Simulation summary

[PBEsol, harmonic] EuTaN2 in R-3m: maximum phonon frequency (PBEsol) = 558 cm^-1, most negative phonon frequency (PBEsol, 0 if no imaginary modes) = 0 cm^-1, minimum PBEsol ω_opt at Γ (< 0 if imaginary) = 103 cm^-1
[PBEsol, harmonic] TbAgS2 in #113: maximum phonon frequency (PBEsol) = 330 cm^-1, most negative phonon frequency (PBEsol, 0 if no imaginary modes) = 0 cm^-1, minimum PBEsol ω_opt at Γ (< 0 if imaginary) = 46 cm^-1, PBEsol silver phonon band center = 78 cm^-1, PBEsol rms displacement of Ag along one axis at 298 K = 0.135 Å, PBEsol rms displacement of Ag along one axis at 0 K = 0.0491 Å
[PBEsol, harmonic] Gd2MgFeO6 in #148: maximum phonon frequency (PBEsol) = 713 cm^-1, most negative phonon frequency (PBEsol, 0 if no imaginary modes) = 0 cm^-1, minimum PBEsol ω_opt at Γ (< 0 if imaginary) = 68 cm^-1
[PBEsol, harmonic] LiTbTe2 in #141: maximum phonon frequency (PBEsol) = 221 cm^-1, most negative phonon frequency (PBEsol, 0 if no imaginary modes) = 0 cm^-1, minimum PBEsol ω_opt at Γ (< 0 if imaginary) = 44 cm^-1, PBEsol tellurium phonon band center = 92 cm^-1, PBEsol rms displacement of Te along one axis at 298 K = 0.118 Å, PBEsol rms displacement of Te along one axis at 0 K = 0.0426 Å
[PBEsol, harmonic] KNd2CuS4 in #63: maximum phonon frequency (PBEsol) = 327 cm^-1, most negative phonon frequency (PBEsol, 0 if no imaginary modes) = 0 cm^-1, minimum PBEsol ω_opt at Γ (< 0 if imaginary) = 34 cm^-1, PBEsol copper phonon band center = 118 cm^-1, PBEsol rms displacement of Cu along one axis at 298 K = 0.113 Å, PBEsol rms displacement of Cu along one axis at 0 K = 0.051 Å
[PBEsol, harmonic] HoAu3 in #59: maximum phonon frequency (PBEsol) = 143 cm^-1, most negative phonon frequency (PBEsol, 0 if no imaginary modes) = 0 cm^-1, minimum PBEsol ω_opt at Γ (< 0 if imaginary) = 55 cm^-1, PBEsol gold phonon band center = 81 cm^-1, PBEsol rms displacement of Au along one axis at 298 K = 0.094 Å, PBEsol rms displacement of Au along one axis at 0 K = 0.0347 Å
[PBEsol, harmonic] PmTeCl in #129: maximum phonon frequency (PBEsol) = 276 cm^-1, most negative phonon frequency (PBEsol, 0 if no imaginary modes) = 0 cm^-1, minimum PBEsol ω_opt at Γ (< 0 if imaginary) = 67 cm^-1, PBEsol tellurium phonon band center = 101 cm^-1, PBEsol rms displacement of Te along one axis at 298 K = 0.089 Å, PBEsol rms displacement of Te along one axis at 0 K = 0.038 Å
[PBEsol, harmonic] TmAu2 in I4/mmm: maximum phonon frequency (PBEsol) = 151 cm^-1, most negative phonon frequency (PBEsol, 0 if no imaginary modes) = 0 cm^-1, minimum PBEsol ω_opt at Γ (< 0 if imaginary) = 85 cm^-1, PBEsol gold phonon band center = 81 cm^-1, PBEsol rms displacement of Au along one axis at 298 K = 0.091 Å, PBEsol rms displacement of Au along one axis at 0 K = 0.0344 Å
[PBEsol, harmonic] Rh2BeH2 in #139: maximum phonon frequency (PBEsol) = 1191 cm^-1, most negative phonon frequency (PBEsol, 0 if no imaginary modes) = 0 cm^-1, minimum PBEsol ω_opt at Γ (< 0 if imaginary) = 98 cm^-1, average H phonon frequency (PBEsol) = 969 cm^-1, PBEsol rms displacement of H along one axis at 298 K = 0.144 Å, PBEsol rms displacement of H along one axis at 0 K = 0.1341 Å